DFT results

crystal, symmetry, theory, result
imiterite (Ag2HgS2), P21/c, DFT (r2SCAN), mean Ag Bader volume 19.4 Å³; mean Hg Bader volume 21.6 Å³; mean S Bader volume 21.6 Å³
Pt9TiZr2, No. 123, DFT (r2SCAN), mean Zr Bader volume 11.4 Å³; mean Ti Bader volume 9.0 Å³; mean Pt Bader volume 17.6 Å³
SnScCuSe3, No. 11, DFT (r2SCAN), mean Cu Bader volume 13.0 Å³; mean Sc Bader volume 10.9 Å³; mean Sn Bader volume 23.0 Å³; mean Se Bader volume 29.8 Å³
Fe3Ni12Ge, P4/mmm, DFT (r2SCAN), mean Fe Bader volume 10.1 Å³; mean Ni Bader volume 11.0 Å³; mean Ge Bader volume 12.5 Å³